DFT results

Calculations on La2Cu2AsO2S in P4mm with DFT-r2SCAN yield an interband imaginary permittivity ε″ at 3 eV of 2.0 and an interband imaginary permittivity ε″ at 5 eV of 4.1.
With r2SCAN+rVV10, we obtain for La$_3$CSe$_2$ in C2/c, monoclinic an interband imaginary permittivity ε″ at 3 eV of 4.7 and an interband imaginary permittivity ε″ at 5 eV of 8.1.
With r2SCAN+rVV10, we obtain for ScTa$_2$S$_6$ in C2/m, monoclinic an interband imaginary permittivity ε″ at 3 eV of 7.2 and an interband imaginary permittivity ε″ at 5 eV of 6.2.
With DFT-r2SCAN, we obtain for Ni3AgSb8 in R-3 an interband imaginary permittivity ε″ at 0.5 eV of 73, an interband imaginary permittivity ε″ at 0.75 eV of 55, an interband imaginary permittivity ε″ at 1 eV of 50, an interband imaginary permittivity ε″ at 1.25 eV of 50, an interband imaginary permittivity ε″ at 1.5 eV of 42 and an interband imaginary permittivity ε″ at 2 eV of 38.
With DFT-r2SCAN, we obtain for Pd$_6$GaSb in P4/mmm, tetragonal an interband imaginary permittivity ε″ at 3 eV of 13 and an interband imaginary permittivity ε″ at 5 eV of 5.9.
With DFT-r2SCAN, we obtain for Zr$_3$Ru$_2$Pt in P4/mmm, tetragonal an interband imaginary permittivity ε″ at 3 eV of 14 and an interband imaginary permittivity ε″ at 5 eV of 12.
Calculations on MgGa$_2$Sn in P4/mmm, tetragonal with DFT-r2SCAN yield an interband imaginary permittivity ε″ at 0.5 eV of 160, an interband imaginary permittivity ε″ at 0.75 eV of 64, an interband imaginary permittivity ε″ at 1 eV of 68, an interband imaginary permittivity ε″ at 1.25 eV of 48, an interband imaginary permittivity ε″ at 1.5 eV of 33 and an interband imaginary permittivity ε″ at 2 eV of 18.
Calculations on HfPt2Zn3 in P6/mmm with DFT-r2SCAN yield an interband imaginary permittivity ε″ at 3 eV of 9.9 and an interband imaginary permittivity ε″ at 5 eV of 8.4.
Calculations on NiRu$_5$Ga$_6$ in Immm, orthorhombic with DFT-r2SCAN yield an interband imaginary permittivity ε″ at 3 eV of 11 and an interband imaginary permittivity ε″ at 5 eV of 5.4.
Calculations on La$_{10}$Bi$_3$Te$_3$ in P-62m, hexagonal with r2SCAN+rVV10 yield an interband imaginary permittivity ε″ at 3 eV of 9.8 and an interband imaginary permittivity ε″ at 5 eV of 9.9.
With DFT-r2SCAN, we obtain for Ca$_3$Au$_4$Zn$_2$Sn$_2$ in P-3m1, trigonal an interband imaginary permittivity ε″ at 0.5 eV of 23, an interband imaginary permittivity ε″ at 0.75 eV of 17, an interband imaginary permittivity ε″ at 1 eV of 21, an interband imaginary permittivity ε″ at 1.25 eV of 27, an interband imaginary permittivity ε″ at 1.5 eV of 24 and an interband imaginary permittivity ε″ at 2 eV of 13.
With DFT-r2SCAN, we obtain for SrInGa2 in Pnma an interband imaginary permittivity ε″ at 0.5 eV of 26, an interband imaginary permittivity ε″ at 0.75 eV of 31, an interband imaginary permittivity ε″ at 1 eV of 26, an interband imaginary permittivity ε″ at 1.25 eV of 25, an interband imaginary permittivity ε″ at 1.5 eV of 27 and an interband imaginary permittivity ε″ at 2 eV of 28.
With DFT-r2SCAN, we obtain for SrAu$_4$Al$_8$Si in P4mm, tetragonal an interband imaginary permittivity ε″ at 0.5 eV of 90, an interband imaginary permittivity ε″ at 0.75 eV of 62, an interband imaginary permittivity ε″ at 1 eV of 32, an interband imaginary permittivity ε″ at 1.25 eV of 18, an interband imaginary permittivity ε″ at 1.5 eV of 12 and an interband imaginary permittivity ε″ at 2 eV of 6.0.
Calculations on YRhCuGe$_2$ in I-4m2, tetragonal with DFT-r2SCAN yield an interband imaginary permittivity ε″ at 3 eV of 10 and an interband imaginary permittivity ε″ at 5 eV of 8.5.
With DFT-r2SCAN, we obtain for Mg$_3$Ga$_8$Al$_3$ in Immm, orthorhombic an interband imaginary permittivity ε″ at 3 eV of 15 and an interband imaginary permittivity ε″ at 5 eV of 2.6.
With DFT-r2SCAN, we obtain for Sr$_2$Pt$_3$AgGe$_4$ in P-4m2, tetragonal an interband imaginary permittivity ε″ at 0.5 eV of 66, an interband imaginary permittivity ε″ at 0.75 eV of 50, an interband imaginary permittivity ε″ at 1 eV of 35, an interband imaginary permittivity ε″ at 1.25 eV of 22, an interband imaginary permittivity ε″ at 1.5 eV of 19 and an interband imaginary permittivity ε″ at 2 eV of 12.
With DFT-r2SCAN, we obtain for AgAu$_4$In in Cmmm, orthorhombic an interband imaginary permittivity ε″ at 0.5 eV of 46, an interband imaginary permittivity ε″ at 0.75 eV of 29, an interband imaginary permittivity ε″ at 1 eV of 23, an interband imaginary permittivity ε″ at 1.25 eV of 15, an interband imaginary permittivity ε″ at 1.5 eV of 12 and an interband imaginary permittivity ε″ at 2 eV of 7.1.
With DFT-r2SCAN, we obtain for Rh$_4$Pd in Immm, orthorhombic an interband imaginary permittivity ε″ at 3 eV of 15 and an interband imaginary permittivity ε″ at 5 eV of 3.8.
Calculations on La$_2$Pt$_6$GaSi in Pmmn, orthorhombic with DFT-r2SCAN yield an interband imaginary permittivity ε″ at 3 eV of 11 and an interband imaginary permittivity ε″ at 5 eV of 7.3.
With DFT-r2SCAN, we obtain for Zr$_2$SnSb$_3$ in P-4m2, tetragonal an interband imaginary permittivity ε″ at 3 eV of 21 and an interband imaginary permittivity ε″ at 5 eV of 12.
With DFT-r2SCAN, we obtain for AuHfN in R-3m, rhombohedral an interband imaginary permittivity ε″ at 0.5 eV of 0.01, an interband imaginary permittivity ε″ at 0.75 eV of 4.5, an interband imaginary permittivity ε″ at 1 eV of 13, an interband imaginary permittivity ε″ at 1.25 eV of 16, an interband imaginary permittivity ε″ at 1.5 eV of 15 and an interband imaginary permittivity ε″ at 2 eV of 27.
With DFT-r2SCAN, we obtain for Y$_3$Mg$_3$Zn$_2$Ga in P-62m, hexagonal an interband imaginary permittivity ε″ at 3 eV of 7.9 and an interband imaginary permittivity ε″ at 5 eV of 6.4.
With DFT-r2SCAN, we obtain for Zr3CN2 in P-3m1 an interband imaginary permittivity ε″ at 3 eV of 2.7 and an interband imaginary permittivity ε″ at 5 eV of 8.1.
With DFT-r2SCAN, we obtain for LaYAgAl in F-43m, cubic an interband imaginary permittivity ε″ at 0.5 eV of 34, an interband imaginary permittivity ε″ at 0.75 eV of 63, an interband imaginary permittivity ε″ at 1 eV of 33, an interband imaginary permittivity ε″ at 1.25 eV of 24, an interband imaginary permittivity ε″ at 1.5 eV of 23 and an interband imaginary permittivity ε″ at 2 eV of 17.
With DFT-r2SCAN, we obtain for MgScHf$_2$N$_4$ in Imma, orthorhombic an interband imaginary permittivity ε″ at 0.5 eV of 1.5, an interband imaginary permittivity ε″ at 0.75 eV of 0.43, an interband imaginary permittivity ε″ at 1 eV of 0.24, an interband imaginary permittivity ε″ at 1.25 eV of 0.49, an interband imaginary permittivity ε″ at 1.5 eV of 1.1 and an interband imaginary permittivity ε″ at 2 eV of 0.32.
Calculations on Sc$_7$C$_5$ in C2/m, monoclinic with DFT-r2SCAN yield an interband imaginary permittivity ε″ at 0.5 eV of 13, an interband imaginary permittivity ε″ at 0.75 eV of 5.7, an interband imaginary permittivity ε″ at 1 eV of 5.5, an interband imaginary permittivity ε″ at 1.25 eV of 8.5, an interband imaginary permittivity ε″ at 1.5 eV of 10 and an interband imaginary permittivity ε″ at 2 eV of 11.
Calculations on Nb$_4$ZnC$_2$As in P-6m2, hexagonal with DFT-r2SCAN yield an interband imaginary permittivity ε″ at 3 eV of 18 and an interband imaginary permittivity ε″ at 5 eV of 9.6.
Calculations on VCu$_3$Zn$_2$ in P4/mmm, tetragonal with DFT-r2SCAN yield an interband imaginary permittivity ε″ at 0.5 eV of 91, an interband imaginary permittivity ε″ at 0.75 eV of 48, an interband imaginary permittivity ε″ at 1 eV of 44, an interband imaginary permittivity ε″ at 1.25 eV of 35, an interband imaginary permittivity ε″ at 1.5 eV of 22 and an interband imaginary permittivity ε″ at 2 eV of 16.
With r2SCAN+rVV10, we obtain for La4NiTe3 in Cmmm an interband imaginary permittivity ε″ at 0.5 eV of 33, an interband imaginary permittivity ε″ at 0.75 eV of 21, an interband imaginary permittivity ε″ at 1 eV of 12, an interband imaginary permittivity ε″ at 1.25 eV of 8.0, an interband imaginary permittivity ε″ at 1.5 eV of 6.5 and an interband imaginary permittivity ε″ at 2 eV of 7.0.
Calculations on Sc$_3$Rh$_4$As$_4$ in Immm, orthorhombic with DFT-r2SCAN yield an interband imaginary permittivity ε″ at 3 eV of 15 and an interband imaginary permittivity ε″ at 5 eV of 8.8.
Calculations on CoMn$_5$S$_8$ in F-43m, cubic with DFT-r2SCAN yield an interband imaginary permittivity ε″ at 3 eV of 9.7 and an interband imaginary permittivity ε″ at 5 eV of 6.3.
Calculations on Ca2MgSn8 in P4/mmm with DFT-r2SCAN yield an interband imaginary permittivity ε″ at 0.5 eV of 139, an interband imaginary permittivity ε″ at 0.75 eV of 78, an interband imaginary permittivity ε″ at 1 eV of 54, an interband imaginary permittivity ε″ at 1.25 eV of 43, an interband imaginary permittivity ε″ at 1.5 eV of 36 and an interband imaginary permittivity ε″ at 2 eV of 20.